r2SCAN with HSE06 band edges gives Ca_Bi in CaBi2O4 (space group C2/c) (8f (0.08, 0.26, 0.99), growth conditions giving the lowest defect formation energy) an E_f(q = +1, E_F = E_VBM) of 0.93 eV, an E_f(q = 0, E_F = E_VBM) of 1.83 eV and an E_f(q = -1, E_F = E_VBM) of 2.78 eV.
HSE06 + spin-orbit coupling gives negative charge carriers (e⁻) in AgCuGa2O4 (space group P-6m2) a 300 K Seebeck coefficient when doped to 1e+18 carriers per cubic centimeter of -399 uV/K, a 300 K Seebeck coefficient when doped to 1e+19 carriers per cubic centimeter of -209 uV/K and a 300 K Seebeck coefficient when doped to 1e+20 carriers per cubic centimeter of -67 uV/K.
r2SCAN+U predicts that Na3Fe2O6 (space group C2) has an E_above_hull of 78 meV atom⁻¹ and a crystal density of 3.66 g/cm3.
r2SCAN gives NdCuIn (space group P-62m) a V/N of 22.4 Å³ per atom.